Calculated properties

Pd2B [I4/mcm] was studied in PBEsol+DMFT, where its coefficient of the T-linear term in the electronic heat capacity equals 2.676 mJ/(mol K²).

NdIr2B2 [Fddd] was studied in r²SCAN (remark: 4f levels left out), where its E above hull equals 0.0 meV per atom, its electronic density of states at the Fermi level N(EF) equals 0.40 per eV per atom, its bare electronic specific heat coefficient γ equals 4.70 mJ/(mol K²), its volumetric mass density equals 12.17 g/cm3 and its formation energy with SOC equals -0.820 eV/atom.

AgBa3SbO6 [R-3c] was studied in r²SCAN, where its molar heat capacity at constant volume at 50 K equals 70 J/(mol K), its molar heat capacity at constant volume at 100 K equals 134 J/(mol K), its molar heat capacity at constant volume at 200 K equals 204 J/(mol K), its molar heat capacity at constant volume at 298 K equals 235 J/(mol K), its molar heat capacity at constant volume at 600 K equals 263 J/(mol K) and its molar heat capacity at constant volume at 1000 K equals 271 J/(mol K).

Within PBEsol+DMFT, Zr2TiVTe8 [C2/m] is found to have a coefficient of the T-linear term in the electronic heat capacity of 66.77 mJ/(mol K²).

Within r²SCAN, LaYPd4 [F-43m] is found to have an E above hull of 96 meV per atom, a cohesive energy per atom of 4.87 eV/atom, an electronic density of states at the Fermi level N(EF) of 0.26 per eV per atom, a bare electronic specific heat coefficient γ of 3.66 mJ/(mol K²) and a volumetric mass density of 9.34 g/cm3.

Within PBEsol+DMFT, Fe4ReV [F-43m] ((001) biaxial strain, ε = -1%) is found to have a coefficient of the T-linear term in the electronic heat capacity of 53.694 mJ/(mol K²).

Mn5Zn6Ge3N14 [P3] was studied in r2SCAN, quasi-harmonic to first order, at constant pressure, with the electrons' part, if any, where its r2SCAN isobaric heat capacity at 300 K equals 538 J/(mol K).

Within r²SCAN, Pt3CoV2 [Cmmm] is found to have an E above hull of 56 meV per atom, a cohesive energy per atom of 5.66 eV/atom, an electronic density of states at the Fermi level N(EF) of 0.72 per eV per atom, a bare electronic specific heat coefficient γ of 10.14 mJ/(mol K²), a volumetric mass density of 14.74 g/cm3 and a formation energy with SOC of -0.470 eV/atom.